When CaZnO2 (space group P3_121, #152) is calculated with r2SCAN meta-GGA, the NLO coefficient d_powder is 1.46 pm/V, the maximum SHG coefficient d for parallel pump and harmonic polarizations is 2.11 pm/V and the nonlinear optical Miller delta δ_M is 0.080 pm/V.
We ran r2SCAN meta-GGA on ZnGeSe2 (space group P3m1, #156) and found that its NLO coefficient d_powder is 91.4 pm/V, its maximum SHG coefficient d for parallel pump and harmonic polarizations is 121 pm/V and its nonlinear optical Miller delta δ_M is 0.103 pm/V.
When SiSeS (space group Ima2, #46) is calculated with r2SCAN meta-GGA, the NLO coefficient d_powder is 0.69 pm/V, the maximum SHG coefficient d for parallel pump and harmonic polarizations is 1.12 pm/V and the nonlinear optical Miller delta δ_M is 0.019 pm/V.
We ran r2SCAN meta-GGA on BiAlO3 (space group Pmc2_1, #26) and found that its NLO coefficient d_powder is 6.37 pm/V, its maximum SHG coefficient d for parallel pump and harmonic polarizations is 10.9 pm/V and its nonlinear optical Miller delta δ_M is 0.095 pm/V.
We ran r2SCAN meta-GGA on CsCa(CO3)F (space group P-62m, #189) and found that its NLO coefficient d_powder is 0.94 pm/V, its maximum SHG coefficient d for parallel pump and harmonic polarizations is 1.36 pm/V and its nonlinear optical Miller delta δ_M is 0.280 pm/V.
When BaZnGeSe4 (space group Ama2, #40) is calculated with r2SCAN meta-GGA, the NLO coefficient d_powder is 22.8 pm/V, the maximum SHG coefficient d for parallel pump and harmonic polarizations is 31.9 pm/V and the nonlinear optical Miller delta δ_M is 0.226 pm/V.
When CdS (cadmium(II) sulfide) (space group R3m, #160) is calculated with r2SCAN meta-GGA, the NLO coefficient d_powder is 8.35 pm/V, the maximum SHG coefficient d for parallel pump and harmonic polarizations is 14.0 pm/V and the nonlinear optical Miller delta δ_M is 0.097 pm/V.
We ran r2SCAN meta-GGA on CuGaSeS (space group Cc, #9) and found that its NLO coefficient d_powder is 31.3 pm/V, its maximum SHG coefficient d for parallel pump and harmonic polarizations is 61.2 pm/V and its nonlinear optical Miller delta δ_M is 0.079 pm/V.
We ran r2SCAN meta-GGA on CsHoSiS4 (space group P2_12_12_1, #19) and found that its NLO coefficient d_powder is 0.60 pm/V, its maximum SHG coefficient d for parallel pump and harmonic polarizations is 0.81 pm/V and its nonlinear optical Miller delta δ_M is 0.016 pm/V.
We ran r2SCAN meta-GGA on Ge2B2O5 (space group P1, #1) and found that its NLO coefficient d_powder is 1.55 pm/V, its maximum SHG coefficient d for parallel pump and harmonic polarizations is 2.51 pm/V and its nonlinear optical Miller delta δ_M is 0.084 pm/V.
When LaHfO2N (lanthanum hafnium oxynitride) (space group I2_12_12_1, #24) is calculated with r2SCAN meta-GGA, the NLO coefficient d_powder is 6.11 pm/V, the maximum SHG coefficient d for parallel pump and harmonic polarizations is 8.35 pm/V and the nonlinear optical Miller delta δ_M is 0.055 pm/V.
We ran r2SCAN meta-GGA on hilgardite-1A (Ca2B5O9Cl·H2O) and found that its NLO coefficient d_powder is 0.92 pm/V, its maximum SHG coefficient d for parallel pump and harmonic polarizations is 1.25 pm/V and its nonlinear optical Miller delta δ_M is 0.174 pm/V.
We ran r2SCAN meta-GGA on Au2SnS3 (space group Cmc2_1, #36) and found that its NLO coefficient d_powder is 17.0 pm/V, its maximum SHG coefficient d for parallel pump and harmonic polarizations is 25.4 pm/V and its nonlinear optical Miller delta δ_M is 0.096 pm/V.